DFT results

Q: What does PBEsol give for CuAgAl2Se2Te2 (space group P1, triclinic)?
A: The unit-cell volume (Z = 1) is 202.6 Å³ and the volume per atom is 25.33 Å³.

Q: What does PBE give for ordered PbZr0.5Ti0.5O3 (space group R3m, rhombohedral)?
A: The unit cell volume (hexagonal axes) is 416.0 Å³ and the number of atoms in the cell is 30.